DFT results

[LDA] VFe5Al4 [P4/mmm, tetragonal]: formation energy per atom = -0.46 eV/atom
[N12] KCdSbCl6 [P312, trigonal] (remark: doubtful: it includes the strain energy of another functional's geometry): formation energy per atom = -1.18 eV/atom
[PBEsol] Zr4TiVN6 [Amm2, orthorhombic]: formation energy per atom = -1.71 eV/atom
[HSE06] SiTe2 [P6_3/mmc, hexagonal] (remark: doubtful: it includes the strain energy of another functional's geometry): formation energy per atom = 0.32 eV/atom
[r²SCAN+U] NiTe4O12 [P1]: formation energy per atom = -1.02 eV/atom
[PBEsol] Ga6N2P2BiSb [P1, triclinic]: formation energy per atom = -0.11 eV/atom
[LDA] GaSe [Fm-3m]: formation energy per atom = -0.42 eV/atom [observed: GaSe (phase not stated): formation enthalpy = -38 kcal/mol (298 K)]
[r²SCAN] A15 V3Pt [Pm-3n]: formation energy per atom = -0.49 eV/atom
[r²SCAN+U] BaIn2UBr8 [P2/m, monoclinic]: formation energy per atom = -1.52 eV/atom
[r²SCAN] Pb3SnSe4 [C2/m]: formation energy per atom = -0.61 eV/atom
[r²SCAN+rVV10] BiSbTe3 [R3m]: formation energy per atom = -0.19 eV/atom
[r²SCAN] InTa3S6 [P-62m, hexagonal]: formation energy per atom = -1.14 eV/atom
[MACE-MPA-0 (machine-learned potential)] Y2Ir3Zn [R-3m]: formation energy per atom = -0.72 eV/atom
[r²SCAN+rVV10] TiWO5 [P-1, triclinic]: formation energy per atom = -2.76 eV/atom
[r²SCAN] Y6AlS5 [C2/m]: formation energy per atom = -1.94 eV/atom
[HSE06] Na5SiAs3 [P2_1/c, monoclinic]: formation energy per atom = -0.49 eV/atom